We ran r²SCAN on Ba2CdB2O6 (space group C2/m, no. 12) and found that its effective mass of holes in the b direction is 0.74 m₀, its valence-band hole effective mass at an angle of 2° to a is 4.7 m₀ and its hole effective mass at 2° from the c* axis is 8.7 m₀.

When TiC2N6H12F6 (space group C2/m, no. 12) is calculated with r²SCAN+rVV10, the effective mass of holes in the b direction is 1.4 m₀ and the hole effective mass along [001] is 2.1 m₀.

We ran r²SCAN on SnEuSbO6 (space group P312, no. 149) and found that its effective hole mass parallel to the ab plane is 5.3 m₀ and its hole effective mass along [001] is 4.6 m₀.

We ran r²SCAN+rVV10 on In2SiTe (space group I-42d) and found that its effective hole mass parallel to the ab plane is 0.35 m₀ and its hole effective mass along [001] is 0.45 m₀.

When NaHoNiWO6 (space group P21) is calculated with r²SCAN+U, the hole effective mass at 3° from the c* axis is 3.0 m₀, the effective mass of holes in the b direction is 8.6 m₀ and the valence-band hole effective mass at an angle of 3° to a is 12 m₀.

When Cs4CuAgP2 (space group C2/m) is calculated with r²SCAN+rVV10, the effective mass of holes in the b direction is 0.90 m₀, the hole effective mass along [001] is 1.4 m₀ and the a-axis hole effective mass is 4.6 m₀.

When C17H14O3S2 (space group P-1, no. 2) is calculated with r²SCAN+rVV10, the a-axis hole effective mass is 11 m₀ and the effective mass of holes at 6° to the b-axis is 23 m₀.

When CuSnP2O8 (space group P21/m, no. 11) is calculated with r²SCAN, the a-axis hole effective mass is 13 m₀ and the effective mass of holes in the b direction is 15 m₀.

When K2RbCsOI2 (space group I4mm, no. 107) is calculated with r²SCAN+rVV10, the effective hole mass parallel to the ab plane is 1.7 m₀.

When LaHI2 (space group R3m) is calculated with r²SCAN+rVV10, the effective hole mass parallel to the ab plane is 1.4 m₀ and the hole effective mass along [001] is 2.1 m₀.

We ran r²SCAN+rVV10 on SnSr3Se4 (space group P4/mmm, no. 123) and found that its effective hole mass parallel to the ab plane is 0.11 m₀ and its hole effective mass along [001] is 28 m₀.

When PdCo2CsBr8 (space group R-3, no. 148) is calculated with r²SCAN+U+rVV10, the effective hole mass parallel to the ab plane is 2.2 m₀ and the hole effective mass along [001] is 1.9 m₀.

We ran r²SCAN on Mg2CaAsP (space group P3m1, no. 156) and found that its effective hole mass parallel to the ab plane is 1.1 m₀ and its hole effective mass along [001] is 0.26 m₀.

We ran r²SCAN on KSi2P3 (space group C2/c, no. 15) and found that its a-axis hole effective mass is 1.4 m₀, its effective mass of holes in the b direction is 1.4 m₀ and its out-of-plane hole effective mass (⊥ ab) is 5.2 m₀.

We ran r²SCAN+rVV10 on K2AtF (space group P4/nmm, no. 129) and found that its effective hole mass parallel to the ab plane is 1.5 m₀ and its hole effective mass along [001] is 25 m₀.

We ran r²SCAN on MnCr2S4 (space group C2/m) and found that its effective mass of holes in the b direction is 0.78 m₀, its m_h* (19° from c) is 1.1 m₀ and its effective hole mass along a direction tilted 19° from the normal to the b–c plane is 1.6 m₀.